Simulation summary

Sc3MnGa5 (Amm2)
functional: DFT (r2SCAN)
Sc 3d partial density of states at the Fermi level per eV per Sc atom: 0.86
Mn 3d partial density of states at the Fermi level per eV per Mn atom: 1.14
Ga 4s partial density of states at the Fermi level per eV per Ga atom: 0.029
Ga 4p partial density of states at the Fermi level per eV per Ga atom: 0.18

Ti₂RhPt (C2/m, #12)
functional: DFT (r2SCAN)
Ti 3d partial density of states at the Fermi level per eV per Ti atom: 1.06
Rh 4d partial density of states at the Fermi level per eV per Rh atom: 0.32
Pt 5d partial density of states at the Fermi level per eV per Pt atom: 0.19